DFT results

Formula & Space group & System & Functional & Remark & Result & measured \\
\hline
magnesium platinum palladium antimonide (MgPt₄PdSb) & P4/mmm, No. 123 & under biaxial strain of +1.5% in the (001) plane & PBEsol+DMFT & - & Sommerfeld parameter γ 5.404 mJ/(mol K²) & - \\
intermetallic Co₄Ag₃ & I4/mmm, No. 139 & - & PBEsol+DMFT & - & Sommerfeld parameter γ 201.53 mJ/(mol K²) & - \\
zirconium titanium hafnium nitride (ZrTiHfN₃) & Imm2, No. 44 & - & PBEsol+DMFT & - & Sommerfeld parameter γ 6.048 mJ/(mol K²) & - \\
TiAl2 & Cmmm & +6.75% shear strain between [100] and [001] & PBEsol+DMFT & - & Sommerfeld parameter γ 3.297 mJ/(mol K²) & - \\
intermetallic Ti₂Ga & P6₃/mmc, No. 194 & - & DFT (PBEsol) & - & lowest zone-centre optic mode frequency (negative when imaginary) 102.9 cm⁻¹; linear CTE α_avg (300 K) 9.711 ppm/K; mean Gruneisen parameter ⟨γ⟩ (300 K) 1.497; constant-pressure heat capacity (Cp) at room temperature 72.39 J/(mol K); 298.15 K entropy 89.04 J/(mol K) & - \\
calcium phosphide (CaP₁₅) & P1̄, No. 2 & - & r2SCAN+rVV10 & - & energy above the convex hull 39 meV per atom; crystal binding energy relative to isolated atoms 3.62 eV/atom; DOS(EF) 0.29 per eV per atom; unenhanced Sommerfeld coefficient γ 10.9 mJ/(mol K²); calculated density 2.56 g/cm3 & - \\
intermetallic LaMg₈Pd₄ & I4/mmm, No. 139 & - & r2SCAN meta-GGA & - & energy above the convex hull 51 meV per atom; crystal binding energy relative to isolated atoms 3.10 eV/atom; DOS(EF) 0.49 per eV per atom; unenhanced Sommerfeld coefficient γ 15.1 mJ/(mol K²); calculated density 4.99 g/cm3 & - \\
cesium iron antimonide (CsFeSb) & P4/nmm, No. 129 & at p = 4 GPa & PBEsol+DMFT & - & Sommerfeld parameter γ 14.418 mJ/(mol K²) & - \\
Co-Fe-B-Ta glass (15 at.% Fe, 13 at.% B and 7 at.% Ta, balance Co) & - & - & r2SCAN meta-GGA & a learned potential made the glass & phonon entropy Sph (T = 300 K) 3.31 k_B per atom; zero-point energy (ZPE) 43.2 meV per atom & - \\
stannite Cu2MnSnSe4 & I-42m & - & r2SCAN meta-GGA & - & isochoric molar heat capacity at 50 K 76.0 J/(mol K); isochoric molar heat capacity at 100 K 140.8 J/(mol K); isochoric molar heat capacity at 200 K 180.8 J/(mol K); isochoric molar heat capacity at 298 K 190.4 J/(mol K); isochoric molar heat capacity at 600 K 197.6 J/(mol K); isochoric molar heat capacity at 1000 K 198.4 J/(mol K) & - \\
intermetallic Ti₂VSn & - & film with its surfaces parallel to the (110) planes, approximately 12 Å thick, indexed in the unit cell of the ordered structure & PBEsol+DMFT & - & Sommerfeld parameter γ 13.192 mJ/(mol K²) & - \\
α-MoSi2 & I4/mmm & - & r2SCAN+DMFT at 600 K with a fixed double counting, paramagnetic & - & theoretical paramagnetic-phase band gap from dynamical mean-field theory 0.0 eV; effective mass enhancement from dynamical mean-field theory 1.06; linear specific-heat coefficient γ (DMFT, per f.u.) 0.5 mJ/(mol K²); DMFT instantaneous local magnetic moment 1.641 μB; long-time local moment from DMFT 0.09 μB & Sommerfeld coefficient = 0.57 mJ/(mol K²) (low-temperature specific heat) \\
uranium rhenium silicide (U₂ReSi₃) & P6₃/mmc, No. 194 & - & r2SCAN meta-GGA & - & energy above the convex hull 33 meV per atom; crystal binding energy relative to isolated atoms 5.83 eV/atom; DOS(EF) 1.05 per eV per atom; unenhanced Sommerfeld coefficient γ 14.88 mJ/(mol K²); calculated density 12.35 g/cm3; energy of formation including the spin-orbit interaction -0.432 eV/atom & - \\
ZrCuAl2 & P4/mmm & - & r2SCAN meta-GGA & - & energy above the convex hull 77 meV per atom; crystal binding energy relative to isolated atoms 4.64 eV/atom; DOS(EF) 0.36 per eV per atom; unenhanced Sommerfeld coefficient γ 3.36 mJ/(mol K²); calculated density 5.34 g/cm3 & - \\
barium silver selenide (BaAg₅Se₄) & Immm, No. 71 & - & r2SCAN+rVV10 & - & energy above the convex hull 97 meV per atom; crystal binding energy relative to isolated atoms 3.38 eV/atom; DOS(EF) 0.40 per eV per atom; unenhanced Sommerfeld coefficient γ 9.5 mJ/(mol K²); calculated density 6.80 g/cm3 & - \\
titanium vanadium aluminum nitride (Ti₂VAlN₂) & Imm2, No. 44 & - & PBEsol+DMFT & - & Sommerfeld parameter γ 12.708 mJ/(mol K²) & - \\
silver tin selenide (Ag₅SnSe₆) & C2/m, No. 12 & - & r2SCAN meta-GGA & - & energy above the convex hull 24 meV per atom; crystal binding energy relative to isolated atoms 2.91 eV/atom; DOS(EF) 0.44 per eV per atom; unenhanced Sommerfeld coefficient γ 12.4 mJ/(mol K²); calculated density 7.20 g/cm3; energy of formation including the spin-orbit interaction -0.181 eV/atom & - \\
rocksalt chromium nitride (CrN) & - & (0 0 1) facet, 4.1 Å slab & PBEsol+DMFT & not the ground state & Sommerfeld parameter γ 17.846 mJ/(mol K²) & - \\
LaAlSi & I41md & - & r2SCAN meta-GGA & - & energy above the convex hull 0.0 meV per atom; crystal binding energy relative to isolated atoms 4.81 eV/atom; DOS(EF) 0.11 per eV per atom; unenhanced Sommerfeld coefficient γ 0.78 mJ/(mol K²); calculated density 4.67 g/cm3 & - \\
Ti5TaFe6 & Cmmm & - & r2SCAN meta-GGA & - & energy above the convex hull 20 meV per atom; crystal binding energy relative to isolated atoms 5.14 eV/atom; DOS(EF) 0.50 per eV per atom; unenhanced Sommerfeld coefficient γ 14.2 mJ/(mol K²); calculated density 7.95 g/cm3; energy of formation including the spin-orbit interaction -0.191 eV/atom & - \\
P₃S₄Y₈ & C2/m, No. 12 & - & r2SCAN meta-GGA & - & energy above the convex hull 17 meV per atom; crystal binding energy relative to isolated atoms 5.67 eV/atom; DOS(EF) 0.36 per eV per atom; unenhanced Sommerfeld coefficient γ 12.8 mJ/(mol K²); calculated density 4.49 g/cm3 & - \\
ScHfRhIr & F-43m & - & r2SCAN meta-GGA & - & energy above the convex hull 18 meV per atom; crystal binding energy relative to isolated atoms 6.79 eV/atom; DOS(EF) 0.61 per eV per atom; unenhanced Sommerfeld coefficient γ 5.76 mJ/(mol K²); calculated density 12.69 g/cm3; energy of formation including the spin-orbit interaction -1.050 eV/atom & - \\
amorphous Si79N11H10 at 2.283 g/cm³ & - & - & r2SCAN+rVV10 & a learned potential made the glass & phonon entropy Sph (T = 300 K) 2.10 k_B per atom; zero-point energy (ZPE) 81.9 meV per atom & - \\
Bi₂La₆SeTe₃ & C2/m, No. 12 & - & r2SCAN+rVV10 & - & energy above the convex hull 18 meV per atom; crystal binding energy relative to isolated atoms 5.12 eV/atom; DOS(EF) 0.43 per eV per atom; unenhanced Sommerfeld coefficient γ 12.2 mJ/(mol K²); calculated density 7.04 g/cm3; energy of formation including the spin-orbit interaction -1.726 eV/atom & - \\
thallium rhodium selenide (TlRhSe₂) & R3̄m, No. 166 & - & PBEsol+DMFT & - & Sommerfeld parameter γ 3.008 mJ/(mol K²) & - \\
Mn3O(PO4)3 & P21/m & - & r2SCAN meta-GGA & - & energy above the convex hull 57 meV per atom; crystal binding energy relative to isolated atoms 5.14 eV/atom; DOS(EF) 0.15 per eV per atom; unenhanced Sommerfeld coefficient γ 6.8 mJ/(mol K²); calculated density 3.44 g/cm3 & - \\
strontium cobalt arsenide (SrCoAs₂) & P4/nmm, No. 129 & - & r2SCAN meta-GGA & - & energy above the convex hull 71 meV per atom; crystal binding energy relative to isolated atoms 3.75 eV/atom; DOS(EF) 0.48 per eV per atom; unenhanced Sommerfeld coefficient γ 4.52 mJ/(mol K²); calculated density 5.86 g/cm3 & - \\
HfAl4C4 & P-3m1 & - & r2SCAN meta-GGA & - & energy above the convex hull 12 meV per atom; crystal binding energy relative to isolated atoms 6.09 eV/atom; DOS(EF) 0.12 per eV per atom; unenhanced Sommerfeld coefficient γ 2.61 mJ/(mol K²); calculated density 5.29 g/cm3; energy of formation including the spin-orbit interaction -0.407 eV/atom & - \\
In7Sb & Fm-3m & - & r2SCAN meta-GGA & - & crystal binding energy relative to isolated atoms 2.38 eV/atom; DOS(EF) 0.41 per eV per atom; unenhanced Sommerfeld coefficient γ 7.76 mJ/(mol K²); calculated density 7.18 g/cm3; energy of formation including the spin-orbit interaction 0.034 eV/atom & - \\
intermetallic Sc₃FeZn₂ & P4/mmm, No. 123 & - & r2SCAN meta-GGA & - & energy above the convex hull 67 meV per atom; crystal binding energy relative to isolated atoms 3.53 eV/atom; DOS(EF) 0.89 per eV per atom; unenhanced Sommerfeld coefficient γ 12.60 mJ/(mol K²); calculated density 4.97 g/cm3 & - \\
yttrium copper aluminum germanide (Y₃CuAl₃Ge₂) & P6̄2m, No. 189 & - & r2SCAN meta-GGA & - & energy above the convex hull 0.0 meV per atom; crystal binding energy relative to isolated atoms 4.60 eV/atom; DOS(EF) 0.37 per eV per atom; unenhanced Sommerfeld coefficient γ 7.92 mJ/(mol K²); calculated density 5.23 g/cm3 & - \\
Ba2Bi2O2S3 & C2/m & - & r2SCAN+rVV10 & - & isochoric molar heat capacity at 50 K 79.2 J/(mol K); isochoric molar heat capacity at 100 K 140.4 J/(mol K); isochoric molar heat capacity at 200 K 189.0 J/(mol K); isochoric molar heat capacity at 298 K 206.1 J/(mol K); isochoric molar heat capacity at 600 K 219.6 J/(mol K); isochoric molar heat capacity at 1000 K 222.3 J/(mol K) & - \\